First-principles data

r²SCAN+rVV10 predicts that GaAl3 [#221] has a conventional cell volume of 64.20 Å³ and a number of formula units Z of 1. r²SCAN+rVV10 predicts that Ca2SnS4 [#31] has a volume of the unit cell of 363.3 Å³ and a number of formula units Z of 2.